We ran r2SCAN meta-GGA on ZnSc2S4 [Fd-3m] and found that its highest phonon frequency is 404 cm-1, its highest longitudinal phonon frequency at gamma is 400 cm-1, its mean phonon frequency is 222 cm-1, its Debye temperature of the mean phonon frequency is 426 K, its widest phonon gap is 0 cm-1 and its zero point energy is 41.3 meV/atom.
When ScPSe2S2 [P-1] is calculated with r2SCAN+rVV10, the highest phonon frequency is 599 cm-1, the highest longitudinal phonon frequency at gamma is 599 cm-1, the mean phonon frequency is 229 cm-1, the Debye temperature of the mean phonon frequency is 438 K, the widest phonon gap is 77 cm-1 and the zero point energy is 42.5 meV/atom.
When BeSe$_2$Zn [Pna2$_1$] is calculated with r2SCAN meta-GGA, the highest phonon frequency is 528 cm-1, the highest longitudinal phonon frequency at gamma is 528 cm-1, the mean phonon frequency is 235 cm-1, the Debye temperature of the mean phonon frequency is 451 K, the widest phonon gap is 203 cm-1 and the zero point energy is 43.7 meV/atom.
We ran r2SCAN meta-GGA on CsMnO4 [Pnma] and found that its highest phonon frequency is 1021 cm-1, its highest longitudinal phonon frequency at gamma is 1021 cm-1, its mean phonon frequency is 368 cm-1, its Debye temperature of the mean phonon frequency is 705 K, its widest phonon gap is 501 cm-1 and its zero point energy is 68.4 meV/atom.
When ordered Mg$_{0.8}$Zn$_{0.2}$Se [R3m] is calculated with r2SCAN+rVV10, the highest phonon frequency is 348 cm-1, the highest longitudinal phonon frequency at gamma is 348 cm-1, the mean phonon frequency is 186 cm-1, the Debye temperature of the mean phonon frequency is 356 K, the widest phonon gap is 48 cm-1 and the zero point energy is 34.6 meV/atom.
When Ba3SbBO3 [P63/mmc] is calculated with r2SCAN+rVV10, the highest phonon frequency is 1235 cm-1, the highest longitudinal phonon frequency at gamma is 1230 cm-1, the mean phonon frequency is 312 cm-1, the Debye temperature of the mean phonon frequency is 599 K, the widest phonon gap is 306 cm-1 and the zero point energy is 58.1 meV/atom.
We ran r2SCAN meta-GGA on Cr$_8$Cu$_3$Se$_{16}$Zn [R3m] and found that its highest phonon frequency is 283 cm-1, its mean phonon frequency is 171 cm-1, its Debye temperature of the mean phonon frequency is 329 K, its widest phonon gap is 0 cm-1, its zero point energy is 31.9 meV/atom and its isochoric specific heat at 298 K is 0.339 J/(g K).
When germanium(II) telluride (GeTe) [Pnma] is calculated with r2SCAN+rVV10, the highest phonon frequency is 189 cm-1, the mean phonon frequency is 111 cm-1, the Debye temperature of the mean phonon frequency is 214 K, the widest phonon gap is 39 cm-1, the zero point energy is 20.7 meV/atom and the isochoric specific heat at 298 K is 0.242 J/(g K). As measured, GeTe (R3m) has a Debye temperature of 166 K (calorimetric, low-temperature limit).
When Ba$_3$MgO$_6$Pt [R$\bar{3}$c] is calculated with r2SCAN meta-GGA, the highest phonon frequency is 618 cm-1, the highest longitudinal phonon frequency at gamma is 618 cm-1, the mean phonon frequency is 282 cm-1, the Debye temperature of the mean phonon frequency is 542 K, the widest phonon gap is 40 cm-1 and the zero point energy is 52.5 meV/atom.
When NaN3 [C2/m] is calculated with r2SCAN meta-GGA, the highest phonon frequency is 2272 cm-1, the highest longitudinal phonon frequency at gamma is 2270 cm-1, the mean phonon frequency is 517 cm-1, the Debye temperature of the mean phonon frequency is 991 K, the widest phonon gap is 728 cm-1 and the zero point energy is 96.1 meV/atom.
When Ge$_5$Ti$_6$ [Ibam] is calculated with r2SCAN meta-GGA, the highest phonon frequency is 379 cm-1, the mean phonon frequency is 204 cm-1, the Debye temperature of the mean phonon frequency is 391 K, the widest phonon gap is 0 cm-1, the zero point energy is 37.9 meV/atom and the isochoric specific heat at 298 K is 0.386 J/(g K).
We ran r2SCAN+U on F$_6$MgV [P$\bar{1}$] and found that its highest phonon frequency is 743 cm-1, its highest longitudinal phonon frequency at gamma is 743 cm-1, its mean phonon frequency is 317 cm-1, its Debye temperature of the mean phonon frequency is 607 K, its widest phonon gap is 47 cm-1 and its zero point energy is 58.9 meV/atom.
We ran r2SCAN meta-GGA on AuO [C2/c] (remark: may be too low, without LO-TO splitting) and found that its highest phonon frequency is 646 cm-1.
We ran r2SCAN meta-GGA on ordered Sr$_{0.25}$Ca$_{0.75}$TiO$_3$ [Pm] and found that its highest phonon frequency is 821 cm-1, its highest longitudinal phonon frequency at gamma is 820 cm-1, its mean phonon frequency is 339 cm-1, its Debye temperature of the mean phonon frequency is 650 K, its widest phonon gap is 170 cm-1 and its zero point energy is 63.0 meV/atom.
We ran r2SCAN+rVV10 on K7Fe5S10 [C2/c] and found that its highest phonon frequency is 395 cm-1, its highest longitudinal phonon frequency at gamma is 394 cm-1, its mean phonon frequency is 181 cm-1, its Debye temperature of the mean phonon frequency is 347 K, its widest phonon gap is 36 cm-1 and its zero point energy is 33.6 meV/atom.
When Al$_3$Mg$_2$S$_8$Ti [R$\bar{3}$m] is calculated with r2SCAN meta-GGA, the highest phonon frequency is 455 cm-1, the highest longitudinal phonon frequency at gamma is 455 cm-1, the mean phonon frequency is 257 cm-1, the Debye temperature of the mean phonon frequency is 494 K, the widest phonon gap is 0 cm-1 and the zero point energy is 47.9 meV/atom.
We ran r2SCAN meta-GGA on Au$_2$CaGe$_2$ [I4/mmm] and found that its highest phonon frequency is 252 cm-1, its mean phonon frequency is 113 cm-1, its Debye temperature of the mean phonon frequency is 216 K, its widest phonon gap is 65 cm-1, its zero point energy is 20.9 meV/atom and its isochoric specific heat at 298 K is 0.209 J/(g K).
When CrLuO$_4$ [I4$_1$22] is calculated with r2SCAN+U, the highest phonon frequency is 947 cm-1, the mean phonon frequency is 372 cm-1, the Debye temperature of the mean phonon frequency is 713 K, the widest phonon gap is 293 cm-1, the zero point energy is 69.2 meV/atom and the isochoric specific heat at 298 K is 0.387 J/(g K).
When rhombohedral OPPrZn is calculated with r2SCAN meta-GGA, the highest phonon frequency is 525 cm-1, the highest longitudinal phonon frequency at gamma is 525 cm-1, the mean phonon frequency is 231 cm-1, the Debye temperature of the mean phonon frequency is 442 K, the widest phonon gap is 19 cm-1 and the zero point energy is 42.9 meV/atom.
We ran r2SCAN meta-GGA on MgMnS$_4$V [Imm2] and found that its highest phonon frequency is 392 cm-1, its mean phonon frequency is 226 cm-1, its Debye temperature of the mean phonon frequency is 433 K, its widest phonon gap is 26 cm-1, its zero point energy is 41.9 meV/atom and its isochoric specific heat at 298 K is 0.606 J/(g K).
We ran r2SCAN meta-GGA on IrWO6 [P21/c] (remark: may be too low, without LO-TO splitting) and found that its highest phonon frequency is 1010 cm-1.
When NiPdSi$_2$ [P2$_1$/m] is calculated with r2SCAN meta-GGA, the highest phonon frequency is 411 cm-1, the mean phonon frequency is 232 cm-1, the Debye temperature of the mean phonon frequency is 445 K, the widest phonon gap is 0 cm-1, the zero point energy is 43.2 meV/atom and the isochoric specific heat at 298 K is 0.401 J/(g K).
We ran r2SCAN meta-GGA on Pt5SnP [P4/mmm] and found that its highest phonon frequency is 361 cm-1.
When potassium hexaiodotechnetate (K$_2$TcI$_6$) [P2$_1$/c] is calculated with r2SCAN+rVV10, the highest phonon frequency is 202 cm-1, the highest longitudinal phonon frequency at gamma is 197 cm-1, the mean phonon frequency is 88 cm-1, the Debye temperature of the mean phonon frequency is 168 K, the widest phonon gap is 30 cm-1 and the zero point energy is 16.3 meV/atom.